Calculated properties

| compound | space group | case | theory | remark | mean radial displacement of the defect's first coordination shell (positive outward) [Å] | maximum change in position of a host atom [Å] |
|---|---|---|---|---|---|---|
| Al2CuNi2 | R3m, no. 160 | neutral aluminum-site vacancy (V_Al) (next to 6 Al, 3 Cu and 3 Ni), supercell size: 35 atoms | r2SCAN | - | -0.018 | 0.057 |
| V2FeAg2RbO8 | P-3, no. 147 | neutral antisite rubidium on the silver sublattice (Rb_Ag), supercell size: 42 atoms | r2SCAN | not the ground state | 0.240 | 0.281 |